compound & symmetry & theory & result \\
\hline
BeC4O4 & I-4, tetragonal & HSE06, on the structure from r²SCAN, of the electrons alone, at long wavelengths & Δn (HSE06) 0.472; HSE06 refractive index 1.754 \\
BaMg2Cd2 & I4/mmm, tetragonal & GGA-PBEsol & heat of formation -0.21 eV/atom \\